Simulation summary

cubic BH₄Li in F-43m was studied in r²SCAN+D4, where its unit-cell volume (Z = 4) equals 184.3 Å³.

Within r²SCAN, tetragonal Au₄Ca₂K in I4/mmm is found to have a conventional cell volume of 345.2 Å³, a number of formula units Z of 2 and a volume per atom of 24.66 Å³.

monoclinic Ag₉Ba in C2/m was studied in PBEsol, where its unit-cell volume (Z = 2) equals 440.2 Å³.

hexagonal Lu₅Si₃ in P6₃/mcm was studied in BLYP, where its unit cell volume (16 atoms) equals 373.4 Å³.

hexagonal CoP in P6₃/mmc was studied in PET-OMat-S (machine-learned potential), where its unit cell volume (4 atoms) equals 47.84 Å³.

Within r²SCAN, hexagonal CaO₈Sn₃Zn in P6₃mc is found to have a conventional cell volume (Z = 2) of 345.0 Å³.

tetragonal Cu₂FeI₄ in I-42m was studied in r²SCAN, where its volume of the unit cell (14 atoms) equals 441.7 Å³ and its volume per atom equals 31.55 Å³.

orthorhombic MgS₃Zn₂ in Cmc2₁ was studied in r²SCAN, where its volume of the conventional unit cell equals 494.4 Å³ and its number of formula units Z equals 4.